According to r2SCAN, CaZn$_2$(O$_2$)(PO$_4$)$_2$ (No. 60) has a cell volume of 814.2 Å³ and a number of atoms in the cell of 60. At the HSEsol level, Na$_2$W$_4$O$_{13}$ (No. 2) shows a conventional cell volume of 505.8 Å³ and a number of formula units Z of 2. According to PBEsol, CdZn$_4$O$_5$ (No. 82) has a volume of the conventional unit cell of 250.1 Å³ and a number of atoms in the cell of 20. According to r2SCAN, Zn$_8$S$_5$Se$_2$Te (No. 156) has a unit-cell volume (16 atoms) of 342.1 Å³ and a volume per atom of 21.38 Å³. According to r2SCAN+rVV10, Y4C6N2(N2)3(CN2)6 (P1) has a unit-cell volume (Z = 2) of 959.8 Å³ and a volume per atom of 13.33 Å³. At the MACE-MPA-0 (machine-learned potential) level, Lu2GaAlO6 (R3) shows a unit cell volume (hexagonal axes, 30 atoms) of 330.4 Å³ and a volume per atom of 11.01 Å³. At the r2SCAN+D4 level, P$_4$S$_4$ (No. 160) shows a cell volume V (hexagonal axes) of 638.9 Å³, a number of atoms in the cell of 24 and a volume per atom of 26.62 Å³. According to SevenNet-l3i5 (machine-learned potential), Sr$_2$HfTiO$_6$ (No. 25) has a unit cell volume (10 atoms) of 134.0 Å³. At the LDA level, NaNCO (No. 160) shows a unit cell volume (hexagonal axes) of 155.1 Å³, a number of formula units Z of 3 and a volume per atom of 12.92 Å³. At the PBEsol level, Ni$_2$AuInBi (No. 156) shows a cell volume V of 88.73 Å³ and a number of formula units Z of 1. At the GFN1-xTB (tight binding) level, CSi$_3$ (No. 67) shows a cell volume of 280.4 Å³ and a number of formula units Z of 4. At the r2SCAN+U level, NiTiO$_2$F$_2$ (No. 109) shows a unit cell volume (Z = 4) of 260.2 Å³.